Within SevenNet-0 (machine-learned potential), LaPd2 (No. 227) is found to have a conventional cell volume (24 atoms) of 483.1 Å³. Within HSE06, Mo3Pt5 (No. 65) is found to have a conventional cell volume (Z = 2) of 240.4 Å³. Within PBEsol, BaWFeP2 (No. 119) is found to have a conventional cell volume (10 atoms) of 191.7 Å³. MnCu2SnTe3Se (Cm) was studied in r2SCAN, where its conventional cell volume equals 446.0 Å³ and its number of formula units Z equals 2. ScTaO4 (No. 36) was studied in PBEsol, where its conventional cell volume equals 303.8 Å³ and its number of formula units Z equals 4. Nb2Mo2CN3 (P2/m) was studied in PET-MAD-S 1.6 (machine-learned potential), where its conventional cell volume equals 83.62 Å³ and its number of formula units Z equals 1. Within OFR2, CsSbN2 (No. 227) is found to have a conventional cell volume of 711.0 Å³ and a number of atoms in the cell of 32. B2 CoFe (No. 221) was studied in r2SCAN, where its conventional cell volume equals 22.82 Å³ and its number of formula units Z equals 1. Within r2SCAN, perovskite-type ScRh3B is found to have a conventional cell volume of 68.73 Å³ and a number of atoms in the cell of 5. Sn4CdSTe4 (No. 160) was studied in PET-OMat-S (machine-learned potential), where its conventional cell volume (hexagonal axes, 30 atoms) equals 908.1 Å³. Within r2SCAN, Zn4O3Se (No. 121) is found to have a conventional cell volume (Z = 2) of 222.2 Å³. Within WC, Ba2CoNiO5 (No. 123) is found to have a conventional cell volume of 117.6 Å³, a number of atoms in the cell of 9 and a volume per atom of 13.07 Å³. Be4FeGe (No. 216) was studied in optPBE-vdW, where its conventional cell volume equals 217.3 Å³ and its number of formula units Z equals 4. V5W5Si6 (No. 8) was studied in r2SCAN, where its conventional cell volume equals 437.8 Å³ and its number of formula units Z equals 2. Fe3V2Sn3 (No. 72) was studied in PBE, where its conventional cell volume (Z = 4) equals 518.1 Å³. Within LDA+U, ZrFe2Si2 (No. 139) is found to have a conventional cell volume of 131.9 Å³, a number of atoms in the cell of 10 and a volume per atom of 13.19 Å³.